Computed values

## Co7Ge6Sc4 in Im-3m
r2SCAN results
ρ_calc: 7.19 g/cm3
DOS at the Fermi level: 0.21 per eV per atom

## face-centered cubic gold, at 8 GPa
PBE+D3 results
calculated band gap: 0.00 eV
measured: Au (Fm-3m) at ambient pressure: band gap 0 eV (a metal, no gap)